YSc2InN4 (R-3m, rhombohedral) by MACE-MPA-0 (machine-learned potential) -> unit-cell volume (hexagonal axes, Z = 3) 305.7 Å³, volume per atom 12.74 Å³
Ru3Rh (R-3m, rhombohedral) by DFT-r2SCAN -> unit-cell volume (hexagonal axes, 24 atoms) 325.4 Å³
FeScF6 (R-3, rhombohedral) by DFT-r2SCAN -> unit-cell volume (hexagonal axes, 24 atoms) 335.0 Å³
Lu3CuO6 (P-1, triclinic) by N12 -> unit-cell volume (10 atoms) 121.5 Å³
Cs2BaZn4Ga4Sb8O32 (P1, triclinic) by DFT-r2SCAN -> unit-cell volume (Z = 1) 658.9 Å³, volume per atom 12.92 Å³
NiRh6Pt (P4/mmm, tetragonal) by DFT-r2SCAN -> unit-cell volume 109.3 Å³, number of atoms in the cell 8
Cu3GaO3 (P1, triclinic) by DFT-r2SCAN -> unit-cell volume 760.2 Å³, number of formula units Z 10, volume per atom 10.86 Å³
C17H13ClCuN2O6 (P-1, triclinic) by r2SCAN+rVV10 -> unit-cell volume (Z = 2) 807.2 Å³, volume per atom 10.09 Å³
Al2CrN3 (C2/m) by DFT-HSE06 -> unit-cell volume 101.4 Å³, number of formula units Z 2
Ge2NbTiO8 (C222, orthorhombic) by MACE-MPA-0 (machine-learned potential) -> unit-cell volume 292.5 Å³, number of atoms in the cell 24
TiMnGa4 (P4/mmm, tetragonal) by DFT-r2SCAN -> unit-cell volume 103.9 Å³, number of atoms in the cell 6, volume per atom 17.31 Å³
Sc2Ni21B6 (Fm-3m, cubic) by DFT-r2SCAN -> unit-cell volume 1146 Å³, number of formula units Z 4
Cd2GeSiAs2P2 (C2) by DFT-PBEsol -> unit-cell volume (16 atoms) 365.5 Å³, volume per atom 22.84 Å³
La3TiAl2O9 (P-3m1, trigonal) by MACE-MPA-0 (machine-learned potential) -> unit-cell volume 172.2 Å³, number of atoms in the cell 15
MgIn2SnAs4 (I-42m, tetragonal) by r2SCAN+rVV10 -> unit-cell volume 443.5 Å³, number of formula units Z 2
CdZnSe2 (Cm, monoclinic) by Stillinger-Weber (force field) -> unit-cell volume 401.6 Å³, number of formula units Z 4
Mg6STe5 (C2/m, monoclinic) by N12 -> unit-cell volume 574.2 Å³, number of atoms in the cell 24, volume per atom 23.93 Å³
ZnTe (F-43m, cubic) by DFT-r2SCAN -> unit-cell volume (Z = 4) 226.6 Å³
BaTa2O6 (C2/m, monoclinic) by DFT-PBEsol -> unit-cell volume 279.0 Å³, number of atoms in the cell 18
LaCu2InO4 (P-3m1) by vdW-DF-C09 -> unit-cell volume (8 atoms) 128.7 Å³, volume per atom 16.08 Å³
BiVMoO7 (P21, monoclinic) by r2SCAN+rVV10 -> unit-cell volume 246.2 Å³, number of atoms in the cell 20
Ca2AgGa (Amm2, orthorhombic) by DFT-PBEsol -> unit-cell volume 205.7 Å³, number of formula units Z 2
LiBaSb (P63/mmc) by r2SCANh -> unit-cell volume 192.8 Å³, number of formula units Z 2
cubic BaTiO3 (Pm-3m) by DFT (LDA) -> unit-cell volume (Z = 1) 61.07 Å³
MgVO2 (R-3m) by DFT-r2SCAN -> unit-cell volume (hexagonal axes) 114.4 Å³, number of formula units Z 3
CsKIn2Cl6 (R3, rhombohedral) by MS0 -> unit-cell volume (hexagonal axes, 30 atoms) 981.5 Å³
KLiZn2P2 (P-3m1, trigonal) by DFT-PBE -> unit-cell volume 120.3 Å³, number of formula units Z 1
Ga4NP2As (Pmm2) by GFN1-xTB (tight binding) -> unit-cell volume 161.5 Å³, number of atoms in the cell 8, volume per atom 20.18 Å³
Pd2AuCu2 (C2/m) by EAM (force field) -> unit-cell volume (10 atoms) 141.5 Å³
Fe2PtNi (Pmmm, orthorhombic) by vdW-DF-cx -> unit-cell volume 49.22 Å³, number of formula units Z 1
HfSeTe (F-43m, cubic) by DFT-PBEsol -> unit-cell volume 1325 Å³, number of atoms in the cell 48
Zr2Pd (C2/m, monoclinic) by DFT-r2SCAN -> unit-cell volume 120.1 Å³, number of formula units Z 2, volume per atom 20.02 Å³